Calculations on orthorhombic Zr2Co3Si4 (Cmce) with r²SCAN yield a Zr 4d projected DOS at the Fermi level (states/eV per Zr atom) of 0.60, a Co 3d projected DOS at the Fermi level (states/eV per Co atom) of 0.66 and a Si 3p projected DOS at the Fermi level (states/eV per Si atom) of 0.16.
With r²SCAN, we obtain for MgAu2Al (P63/mmc) an Au 5d projected DOS at the Fermi level (states/eV per Au atom) of 0.055 and an Al 3p projected DOS at the Fermi level (states/eV per Al atom) of 0.38.
With r²SCAN, we obtain for La2Ni16Ga (R3m) a La 5d projected DOS at the Fermi level (states/eV per La atom) of 0.31, a La 4f projected DOS at the Fermi level (states/eV per La atom) of 0.046, a Ni 3d projected DOS at the Fermi level (states/eV per Ni atom) of 1.05, a Ga 4s projected DOS at the Fermi level (states/eV per Ga atom) of 0.13 and a Ga 4p projected DOS at the Fermi level (states/eV per Ga atom) of 0.25.
Calculations on tetragonal BaMg2AgGa (I4mm) with r²SCAN yield a Ba 5d projected DOS at the Fermi level (states/eV per Ba atom) of 1.14, an Ag 4d projected DOS at the Fermi level (states/eV per Ag atom) of 0.036, a Ga 4s projected DOS at the Fermi level (states/eV per Ga atom) of 0.041 and a Ga 4p projected DOS at the Fermi level (states/eV per Ga atom) of 1.17.
With r²SCAN, we obtain for orthorhombic La2Co2Ga (Immm) a La 5d projected DOS at the Fermi level (states/eV per La atom) of 0.58, a La 4f projected DOS at the Fermi level (states/eV per La atom) of 0.084, a Co 3d projected DOS at the Fermi level (states/eV per Co atom) of 0.73, a Ga 4s projected DOS at the Fermi level (states/eV per Ga atom) of 0.028 and a Ga 4p projected DOS at the Fermi level (states/eV per Ga atom) of 0.43.
Calculations on monoclinic La2In3SnTe6 (C2/m) with r²SCAN+rVV10 yield a Te 5s projected DOS at the Fermi level (states/eV per Te atom) of 0.017 and a Te 5p projected DOS at the Fermi level (states/eV per Te atom) of 0.29.
With r²SCAN, we obtain for monoclinic Au2Sn3 (C2/m) an Au 5d projected DOS at the Fermi level (states/eV per Au atom) of 0.089, a Sn 5s projected DOS at the Fermi level (states/eV per Sn atom) of 0.087 and a Sn 5p projected DOS at the Fermi level (states/eV per Sn atom) of 0.42.
With r²SCAN, we obtain for tetragonal La2Ag3ZnIn4 (P-4m2) a La 5d projected DOS at the Fermi level (states/eV per La atom) of 1.05, a La 4f projected DOS at the Fermi level (states/eV per La atom) of 0.10, an Ag 4d projected DOS at the Fermi level (states/eV per Ag atom) of 0.072, a Zn 3d projected DOS at the Fermi level (states/eV per Zn atom) of 0.010, an In 5s projected DOS at the Fermi level (states/eV per In atom) of 0.040 and an In 5p projected DOS at the Fermi level (states/eV per In atom) of 0.48.